Calculated properties

With r2SCAN, we obtain for KTb₂CuS₄ [Cmcm, orthorhombic] (for T = 600 K) an intragranular κ_lat along the a axis (grain size 100 nm) of 1.8 W/(m K), a b-axis lattice thermal conductivity of a single 100 nm grain of 0.78 W/(m K) and a c-axis κ_ph within one 100 nm crystallite of 0.95 W/(m K).
Calculations on Ag₆NpCl₁₂ [R-3, rhombohedral] with r²SCAN+U yield a current spin polarization of 8 %.
Calculations on the 121Sb Mössbauer spectrum of La₆AlSb₂ [P-62m, hexagonal] with r²SCAN+rVV10 yield a Sb isomer shift δ (vs. InSb) of 1.35 mm/s, an e²qQ for Sb of -1.17 mm/s, an electric field gradient V_zz at Sb of 2.66 ×10²¹ V/m² and an EFG asymmetry parameter η at the Sb site of 0.00.
With r2SCAN, we obtain for Sr₂AuSn [P4/mmm, tetragonal] an elastic stiffness C11 of 63.8 GPa, an elastic stiffness C12 of 24.5 GPa, an elastic stiffness C13 of 26.1 GPa, an elastic stiffness C33 of 78.7 GPa, an elastic stiffness C44 of 25.4 GPa and an elastic stiffness C66 of 22.1 GPa.